compound; symmetry; case; theory; remark; result
InTa0.5Nb0.5O4; P2/c, No. 13; random substitutional alloy; HSE06 hybrid DFT; -; "computed fundamental gap including spin–orbit effects 4.96 eV; computed min. direct gap 5.13 eV; computed band-gap bowing 0.41 eV"
trigonal mercury cadmium telluride HgCdTe2; P3m1, No. 156; -; r²SCAN+rVV10; -; energy separation between the two highest valence bands 0.00 eV
triclinic cesium lithium niobium sulfide Cs2LiNbS4; P-1, No. 2; -; r²SCAN+rVV10; -; "rms displacement of Cs along the a axis at 298 K 0.177 angstrom; r.m.s. amplitude of vibration of cesium parallel to the b axis at 298 K 0.173 angstrom; root mean square atomic displacement (Cs, ∥ c, 298 K) 0.154 angstrom; rms displacement of Li along the a axis at 298 K 0.141 angstrom; r.m.s. amplitude of vibration of lithium parallel to the b axis at 298 K 0.192 angstrom; root mean square atomic displacement (Li, ∥ c, 298 K) 0.168 angstrom"
ZnHg3S4; Amm2; -; PET-OMAD-S (machine-learned potential); -; V/N 24.9 A^3/atom
Ag2CdSnTe3S; Cm; at 300 K; r²SCAN+rVV10; -; "frequency at 50% cumulative lattice thermal conductivity 18 cm^-1; frequency at 90% cumulative lattice thermal conductivity 70 cm^-1"
tetragonal strontium thallium hydride Sr9Tl4H; I4/m, No. 87; -; r2SCAN meta-GGA; -; "Bader partial charge averaged over Sr sites 1.19 e; Bader partial charge averaged over Tl sites -2.47 e; Bader partial charge averaged over H sites -0.86 e"
Si3CSn2; Imm2; -1.5% biaxial strain in the (100) plane; DFT (PBEsol); -; V/N 20.1 A^3/atom
orthorhombic cesium vanadium telluride Cs3VTe4; Pnma, No. 62; temperature: 300; r²SCAN+rVV10; -; "r2SCAN-BTE phonon thermal conductivity at 300 K, maximised over all directions 0.20 W m⁻¹ K⁻¹; mean κ_lat at 300 K with no phonon–isotope scattering (r2SCAN phonon BTE) 0.18 W m⁻¹ K⁻¹; four-phonon scattering rate of heat-carrying phonons normalized to their total rate at 300 K (Boltzmann equation, r2SCAN functional) 27.0 %; cutoff MFP giving half of the total lattice thermal conductivity at 300 K by the BTE with the r2SCAN meta-GGA 2.0 nm; κph,a (300 K, r2SCAN BTE) 0.16 W m⁻¹ K⁻¹; component of the lattice thermal conductivity tensor along b at 300 K (DFT-r2SCAN, BTE) 0.20 W m⁻¹ K⁻¹"
orthorhombic Cu6InAl intermetallic; Pmm2, No. 25; -; r2SCAN meta-GGA; -; "lightness in the CIE L*a*b* color space 86; color coordinate a* 5; CIELAB b* (+ yellow, − blue) 35; colour coordinate C* (CIELAB) 35"
high-pressure clinoenstatite (magnesium metasilicate); C2/c, No. 15; -; r²SCAN + SOC; -; "magnitude of the valence-band spin splitting 0.00 meV; α (VB spin splitting) 0.00 eV Å; spin splitting ΔCB 0.00 meV; SOC-induced spin-splitting parameter α (conduction band) 0.00 eV Å"
tetragonal strontium europium chloride SrEuCl4; P4/mmm, No. 123; -; r²SCAN+rVV10; -; "nearest-neighbour Eu–Cl distance 2.99 angstrom; nearest-neighbour Sr–Cl distance 3.00 angstrom"
trigonal rubidium lithium technetium chloride RbLiTcCl6; P-31c, No. 163; -; r²SCAN+rVV10; -; "magnitude of the Li quadrupole coupling constant 0.010 MHz; highest pure quadrupole resonance frequency of lithium 0.005 MHz; main component Vzz of the EFG tensor at Tc 0.01 ×10²¹ V/m²; EFG asymmetry (Tc) 0.51; magnitude of the Tc quadrupole coupling constant 0.032 MHz; highest pure quadrupole resonance frequency of technetium 0.005 MHz"
trigonal Ba3Sr2In4 intermetallic; P-3m1, No. 164; -; r2SCAN meta-GGA; -; "width of the hyperbolic region 0.00 eV; interband ε2 averaged over 800–2500 nm 31"
PuS2I2; C2/m; -; r²SCAN+rVV10; -; "in-plane conduction-band effective mass 28 m_e; electron DOS mass mde 14 m_e; effective density of states in the conduction band at 300 K 1.4e+21 cm^-3; energy distance to the next-lowest conduction band with the same spin orientation 0.00 eV; hole effective mass 6.6 m_e; in-plane hole mass 11 m_e"
Sc2BiO; P4/nmm; -; r2SCAN meta-GGA; -; "Im ε_inter at ħω = 0.5 eV 17; Im ε_inter at ħω = 0.75 eV 15; Im ε_inter at ħω = 1 eV 14; Im ε_inter at ħω = 1.25 eV 12; Im ε_inter at ħω = 1.5 eV 12; Im ε_inter at ħω = 2 eV 9.6"
chalcopyrite cadmium tin diarsenide; -; vacancy on the As sublattice (V_As), in the growth limit that most favours this defect; r²SCAN+rVV10 with HSE06 band edges; further charges may be stable; ΔHf (EF = E_VBM + Eg/2) 1.60 eV